Simulation summary

Crystal; Symmetry; Method; Remark; Result
monoclinic Y2NiAu; P2_1/m, No. 11; r2SCAN; -; conventional cell volume (Z = 2) 176.2 Å³
Cu2ScInS4; P2221; PBEsol; -; "unit cell volume 328.5 Å³; number of formula units Z 2"
hexagonal SrY2O4; P-6, No. 174; r2SCAN; -; "unit cell volume 309.1 Å³; number of formula units Z 3; volume per atom 14.72 Å³"
monoclinic HgZn3S3Se; Cm, No. 8; PBEsol; -; "unit cell volume 342.2 Å³; number of atoms in the cell 16"
carbon nitride imide (HC2N3); -; PET-MAD-S 1.6 (machine-learned potential); -; "cell volume V 137.8 Å³; number of atoms in the cell 24; volume per atom 5.740 Å³"
cubic KOsCa2O6; Fm-3m, No. 225; rVV10; -; "conventional cell volume 603.3 Å³; number of formula units Z 4"
cubic HfMnCoRh; F-43m, No. 216; r2SCAN; -; "unit cell volume (16 atoms) 238.4 Å³; volume per atom 14.90 Å³"
fcc Ru; -; PBE; -; conventional cell volume (4 atoms) 55.80 Å³
InAlPAs; P3m1; PBEsol; -; unit-cell volume (4 atoms) 96.23 Å³
NpCo2Ge2; I4/mmm; r2SCAN; -; unit cell volume (10 atoms) 162.5 Å³
cubic ScPd; Pm-3m, No. 221; r2SCAN; -; "cell volume V 35.76 Å³; number of atoms in the cell 2"
BaSe2; I4/mcm; PET-OMat-S (machine-learned potential); -; "conventional cell volume 389.3 Å³; number of atoms in the cell 12; volume per atom 32.44 Å³"
Ti3Nb2Al11; P4mm; PBE; -; cell volume V (16 atoms) 255.8 Å³
rhombohedral LiSbTe2; R-3m, No. 166; PET-OMAD-S (machine-learned potential); -; unit cell volume (hexagonal axes, Z = 3) 327.7 Å³
tetragonal Cu3SiS4; I-42m, No. 121; r2SCAN; -; "conventional cell volume (16 atoms) 278.7 Å³; volume per atom 17.42 Å³"
K2MoO4(CO2); C2; r2SCAN; -; unit cell volume (Z = 2) 372.6 Å³
Co5In2Ni; R3m; PET-OMat-S (machine-learned potential); -; "unit-cell volume (hexagonal axes) 330.5 Å³; number of formula units Z 3"
Rb3KSr2Pb2; Pm; PET-OMAD-S (machine-learned potential); -; "unit cell volume 409.7 Å³; number of formula units Z 1"
monoclinic CdTi4(AsO4)6; P2_1/c, No. 14; r2SCAN; -; "volume of the unit cell 1004 Å³; number of atoms in the cell 70; volume per atom 14.34 Å³"
W3TiSe8; P-6m2; rev-vdW-DF2; -; "unit-cell volume (12 atoms) 250.5 Å³; volume per atom 20.88 Å³"
tetragonal Sn4SeTe3; P4/mmm, No. 123; PET-OMat-S (machine-learned potential); -; "volume of the conventional unit cell 253.3 Å³; number of atoms in the cell 8"
orthorhombic HgCrO2; Pnma, No. 62; PBE+U; -; "unit cell volume (16 atoms) 231.2 Å³; volume per atom 14.45 Å³"
rhombohedral Hf3Ge3N8; R3, No. 146; PBEsol; -; unit-cell volume (hexagonal axes, Z = 3) 560.1 Å³
lanarkite-type Pb2MoO5; -; optB88-vdW; -; "cell volume (Z = 4) 581.7 Å³; volume per atom 18.18 Å³"
cubic LaRu4P12; Im-3, No. 204; rev-vdW-DF2; -; conventional cell volume (34 atoms) 530.1 Å³
triclinic Ba3SrCa2W2O12; P1, No. 1; r²SCAN+rVV10; -; "unit-cell volume (20 atoms) 288.8 Å³; volume per atom 14.44 Å³"
Ba2CrVSO5; I4mm; OFR2; not the ground state; "conventional cell volume 272.3 Å³; number of formula units Z 2"
SnSF2; P-1; r²SCAN+rVV10; -; "volume of the unit cell (Z = 6) 471.4 Å³; volume per atom 19.64 Å³"
rhombohedral Hf2ZrNb2N5; R-3m, No. 166; PBE; -; "unit cell volume (hexagonal axes) 342.1 Å³; number of atoms in the cell 30; volume per atom 11.40 Å³"
trigonal Hf2SnS5Se; P3m1, No. 156; PET-OMAD-S+D3(BJ) (machine-learned potential); -; "unit cell volume (Z = 1) 188.4 Å³; volume per atom 20.94 Å³"
rhombohedral PbHgSeTe; R3m, No. 160; PBEsol; -; "conventional cell volume (hexagonal axes, Z = 3) 332.0 Å³; volume per atom 27.67 Å³"
CsCl; Pm-3m; r2SCAN; -; "unit-cell volume 70.97 Å³; number of atoms in the cell 2"